{"compound": "monoclinic Ho3NTe3", "space_group": "P21/c", "method": "r²SCAN+rVV10 shifted to the HSE06 gap", "remark": "4f levels left out", "calculated onset above band gap [eV]": 0.39, "onset of direct absorption at 10 per μm [eV]": 2.46, "direct absorption at 589 nm [per μm]": 0.57, "efficiency of an ideal solar cell 0.5 μm thick by direct absorption [%]": 17.1}
{"compound": "orthorhombic PuAuCsSe3", "space_group": "Cmcm", "method": "r²SCAN+rVV10 shifted to the HSE06 gap", "calculated onset above band gap [eV]": 0.40, "onset of direct absorption at 10 per μm [eV]": 1.40, "efficiency of an ideal solar cell 0.5 μm thick by direct absorption [%]": 13.2}
{"compound": "RaPaO3", "space_group": "Pnma", "method": "r²SCAN shifted to the HSE06 gap", "calculated onset above band gap [eV]": 0.47, "onset of direct absorption at 10 per μm [eV]": 6.66, "direct absorption at 589 nm [per μm]": 0.25, "efficiency of an ideal solar cell 0.5 μm thick by direct absorption [%]": 14.9}
{"compound": "BaAg2SnTeS3", "space_group": "P1", "method": "r²SCAN+rVV10 shifted to the HSE06 gap", "calculated onset above band gap [eV]": 0.86, "onset of direct absorption at 10 per μm [eV]": 2.76, "direct absorption at 589 nm [per μm]": 0.76, "efficiency of an ideal solar cell 0.5 μm thick by direct absorption [%]": 13.8}
{"compound": "triclinic IrMn2S6", "space_group": "P-1", "method": "r²SCAN+rVV10 shifted to the HSE06 gap", "calculated onset above band gap [eV]": 0.00, "onset of direct absorption at 10 per μm [eV]": 1.33, "direct absorption at 589 nm [per μm]": 29, "efficiency of an ideal solar cell 0.5 μm thick by direct absorption [%]": 23.8}
{"compound": "BaIr4In2Ge4", "space_group": "I-42m", "method": "r²SCAN shifted to the HSE06 gap", "calculated onset above band gap [eV]": 0.33, "onset of direct absorption at 10 per μm [eV]": 1.23, "direct absorption at 589 nm [per μm]": 23, "efficiency of an ideal solar cell 0.5 μm thick by direct absorption [%]": 14.7}
{"compound": "hexagonal ordered MoTe0.5Se1.5", "space_group": "P-6m2", "method": "r²SCAN+rVV10 shifted to the HSE06 gap", "calculated onset above band gap [eV]": 0.56, "onset of direct absorption at 10 per μm [eV]": 1.73, "direct absorption at 589 nm [per μm]": 24, "efficiency of an ideal solar cell 0.5 μm thick by direct absorption [%]": 17.6}
{"compound": "monoclinic Ti2CrLi2S6", "space_group": "C2/m", "method": "r²SCAN shifted to the HSE06 gap", "calculated onset above band gap [eV]": 0.34, "onset of direct absorption at 10 per μm [eV]": 1.78, "direct absorption at 589 nm [per μm]": 15, "efficiency of an ideal solar cell 0.5 μm thick by direct absorption [%]": 23.9}